film of ZrPtGe(101) (Pnma) on GaGeTe(0001) (R-3m)
functional: r2SCAN+rVV10
closest atomic contact across the interface: 2.93 Å
interfacial dipole: -0.35 eV

CaNb2O6 (space group C2/m), at 600 K
functional: DFT-r2SCAN
median free path of the heat carriers: 8.8 nm
median group velocity of heat-carrying phonons: 3.2 km s⁻¹
median τ_ph (heat carriers): 2.7 ps